PBEsol+DMFT gives MoIr3Co2 in No. 2 a γ of 25.722 mJ/(mol K²).
r2SCAN gives Sc2Mn3Co in C2/m a distance to the convex hull of 26 meV/atom, a cohesive energy per atom of 3.91 eV per atom, a Fermi-level density of states of 0.75 per eV per atom, a Sommerfeld parameter γ from the bare DOS at EF of 10.62 mJ/(mol K²) and a crystal density of 5.61 g cm⁻³.
r2SCAN gives Ba11Bi9O30 in No. 2 a distance to the convex hull of 3 meV/atom, a cohesive energy per atom of 4.60 eV per atom, a Fermi-level density of states of 0.14 per eV per atom, a Sommerfeld parameter γ from the bare DOS at EF of 16.0 mJ/(mol K²), a crystal density of 7.67 g cm⁻³ and a ΔEf with SOC of -1.953 eV per atom.
PBEsol predicts that trigonal BaSi2 in No. 164 (at 0.5 GPa) has a min. optical phonon freq. at Γ (imag. as negative) of 147.1 cm-1, a directionally averaged linear coefficient of thermal expansion (CTE) at 300 K of 10.03 ppm/K, an in-plane (⊥ c) coefficient of linear thermal expansion at 300 K of 11.89 ppm/K, a c-axis coefficient of thermal expansion (CTE) at 300 K of 6.311 ppm/K, an overall Grueneisen parameter (T = 300 K) of 1.127 and a Cp(300 K) of 69.54 J/(mol K). When BaSi2 (Pnma) at ambient pressure is measured, the linear thermal expansion coefficient is 8.2 10⁻⁶/K (293 to 923 K).
r2SCAN gives Sr2MgPd3Sn4 in P-4m2 a distance to the convex hull of 47 meV/atom, a cohesive energy per atom of 3.73 eV per atom, a Fermi-level density of states of 0.46 per eV per atom, a Sommerfeld parameter γ from the bare DOS at EF of 10.9 mJ/(mol K²), a crystal density of 6.87 g cm⁻³ and a ΔEf with SOC of -0.668 eV per atom.
r2SCAN predicts that Ti3Cu4Ga2 in C2/m has a distance to the convex hull of 32 meV/atom, a cohesive energy per atom of 4.19 eV per atom, a Fermi-level density of states of 0.50 per eV per atom, a Sommerfeld parameter γ from the bare DOS at EF of 10.53 mJ/(mol K²) and a crystal density of 7.14 g cm⁻³.
r2SCAN predicts that V4WMo4 in No. 139 has a distance to the convex hull of 14 meV/atom, a cohesive energy per atom of 5.58 eV per atom, a Fermi-level density of states of 0.67 per eV per atom, a Sommerfeld parameter γ from the bare DOS at EF of 14.13 mJ/(mol K²), a crystal density of 9.83 g cm⁻³ and a ΔEf with SOC of -0.109 eV per atom.
r2SCAN predicts that Ac3Ru2O10 in No. 12 has a distance to the convex hull of 0.0 meV/atom, a cohesive energy per atom of 5.90 eV per atom, a Fermi-level density of states of 0.25 per eV per atom, a Sommerfeld parameter γ from the bare DOS at EF of 8.7 mJ/(mol K²), a crystal density of 8.23 g cm⁻³ and a ΔEf with SOC of -2.455 eV per atom.